Compound & Space group & Case & Functional & Remark & Result \\
\hline
amorphous Si59Al32Zr9 oxynitride with 32% N & - & - & r2SCAN+rVV10 & a learned potential made the glass & volumetric mass density 3.043 g/cm³; elastic modulus 132.438 GPa; mean cation coordination number 4.220; mean bond length ⟨d⟩ 1.779 Å; formation energy relative to the pure elements -2.414 eV atom⁻¹ \\
Ga1 La1 Pd2(10-10) slab & P6_3/mmc & 11.4 Å thick & OFR2 & - & theoretical bandgap 0.00 eV \\
Au1 In4 & Ccce & - & DFT-PBEsol & - & bulk modulus 55 GPa \\
Au2 Ba1 O16 S4 & C2/m & - & DFT-r2SCAN & - & bulk modulus 18 GPa \\
Au3 Li1 Sn4 & P6_3mc & - & DFT-r2SCAN & - & lightness (L*) 88; CIE a* -2; CIELAB b* 1; C* 3 \\
TaPd14Cu & P4/mmm & - & DFT-r2SCAN & - & formation enthalpy -0.18 eV atom⁻¹ \\
Co1 Fe7(1 0 0) slab & P4/mmm & 4 Fe termination above Fe3Co and, on the other side, Fe3Co termination above 4 Fe & DFT-r2SCAN & - & average surface energy 2.57 J/m^2; average isotropic surface stress (positive = tensile) 1.8 N/m \\
Al1 Cs2 F6 Na1 & Fm-3m & sulfur substituting for fluorine, 1 out of 24 & PBE0-1/3 & - & M_tot per cell 1 μB; highest spin magnetic moment among all atomic sites 0.553 μB \\
Am1 K2 O12 Te3 & R-3m & - & DFT-r2SCAN & - & VB1–VB2 splitting in the spin channel of the VBM 0.00 eV \\
C10H21NO3 & P2_1 & - & r2SCAN with spin–orbit coupling & - & SOC-induced valence-band spin splitting 2 meV; CB spin splitting 0.00 meV \\
Cu1 Pt1 Zn4 & C2/m & - & PET-OMAD-S (machine-learned potential) & - & formation enthalpy -0.28 eV atom⁻¹ \\
BaCN2 & R-3c & holes & HSE06 with spin–orbit coupling & - & maximum power factor divided by relaxation time at room temperature 19 ×10¹⁰ W/(m K² s); maximum power factor divided by relaxation time at 600 K 30 ×10¹⁰ W/(m K² s); maximum power factor divided by relaxation time at 900 K 33 ×10¹⁰ W/(m K² s) \\
Ca2 Fe1 N2 & C2/m & - & DFT-r2SCAN & - & Λ_50 at room temperature (phonon BTE, r2SCAN) 39.3 nm; four-phonon scattering rate of heat-carrying phonons normalized to their total rate at room temperature (Boltzmann equation, r2SCAN functional) 4.9 % \\
rutile-type PdF2 & P4_2/mnm & - & DFT-r2SCAN & - & rigidity modulus 19 GPa; Young's modulus E 54 GPa \\
a-O0.4545Si0.3636N0.1818 & - & chlorine in an interstitial position, averaged over sites & DFT-HSE06 & this method missed its lab check in oxides; a learned potential made the glass; HSE06 spreads holes too much in silica; only 1 of 6 sites gave a value & vertical transition level (0 → +1) relative to the valence band maximum -0.62 eV; energy separation from the vertical 0 → +1 level up to the conduction band edge 6.57 eV; vertical transition level (-1 → 0) relative to the valence band maximum 0.40 eV; energy separation from the vertical -1 → 0 level up to the conduction band edge 5.54 eV \\
Ge1 Sn3 & P-4m2 & - & Meep, on r2SCAN & - & image contrast of the mask's dense lines 93.0 %; mask-induced best-focus difference between two pitches 17.1 nm \\